r²SCAN+rVV10 predicts that tetragonal In₂MgSe₄ (P4̄2m) has an electron effective mass of 0.18 m_e.
HSE predicts that the neutral O vacancy (next to 1 Hf and 1 Zr) in trigonal ZrHf₂Ba₃O₉ (P3̄m1) (45-atom cell, chemical potentials of the pure elements) (remark: doubtful: it includes the strain energy of another functional's geometry) has a formation energy of 6.73 eV.
r²SCAN gives hexagonal Al₁₂Pt₇Ca₂ (P6̄) (remark: metallic, and in good metals electrons carry most of the heat) a bulk over shear modulus of 2.71, a longitudinal sound speed of 4.81 km/s, a transverse sound speed of 2.39 km/s, a mean sound speed of 2.68 km/s, a Debye temperature of 311 K and a minimum lattice thermal conductivity of 0.81 W/(m K).
r²SCAN+U gives tetragonal MnCs₃F₇ (P4/mbm) a Curie temperature of 1.1 K, a mean field temperature of 1.7 K, a Curie Weiss temperature of 1.7 K, a magnon bandwidth of 0.63 meV, a spin wave stiffness of 1.4 meV Å² and an exchange stiffness of 0.01 pJ/m.
r²SCAN with HSE06 band edges gives K replacing Rb in tetragonal PdRb₃H₅ (P4/mbm) (Wyck. 4h, x/a = 0.18, y/b = 0.68, z/c = 0.5) a transition level above valence band (+2/0) of 1.10 eV and a transition level below conduction band (+2/0) of 2.70 eV.
rVV10 gives monoclinic CdTa₂Cl₆ (C2/m) (fixed V₂CdCl₆ cell) a lowest optical phonon at the zone centre (negative if imaginary) of 35.19 cm⁻¹.
r²SCAN gives triclinic HgICl₂ (P1̄) a r2SCAN gap without the coupling of 0.40 eV.
r²SCAN predicts that ScPdAgAl (F-43m) has an elastic constant (C11) of 150 GPa, an elastic constant (C12) of 108 GPa and an elastic constant (C44) of 44.3 GPa.
r²SCAN gives tetragonal ZnRh₄Hf₅ (P4/mmm) an absorption of a small sphere in water (400 to 700 nm) of 20 μm²/μm³ and an absorption of a small sphere in water (700 to 1350 nm) of 5.8 μm²/μm³.
r²SCAN predicts that tetragonal InPd₇P₂Te₂ (I4/mmm) has a bulk modulus of 121 GPa.
r²SCAN+SOC predicts that CB electrons in orthorhombic Rh₃YSi₂ (Imma) (remark: The undoped crystal's own electrons and holes change the coefficient by 10 μV/K or more up to 10²¹ per cm³ at 300 K, up to 10²¹ at 600 K and up to 10²¹ at 900 K, and the second set's often at heavier doping and lower temperature too. Those values, of which some even have their sign reversed, hang on the overlap, and on giving electrons and holes the same relaxation time) has a Seebeck coefficient at 900 K (doping 1e+18 per cm³) of 15 μV/K, a Seebeck coefficient at 900 K (doping 1e+19 per cm³) of 14 μV/K, a Seebeck coefficient at 900 K (doping 1e+20 per cm³) of 14 μV/K and a Seebeck coefficient at 900 K (doping 1e+21 per cm³) of 2 μV/K.
r²SCAN gives monoclinic KPH₂S₂ (C2/c) a mean on site force constant (K) of 31 N/m, a mean on site force constant (P) of 526 N/m, a mean on site force constant (H) of 138 N/m and a mean on site force constant (S) of 148 N/m.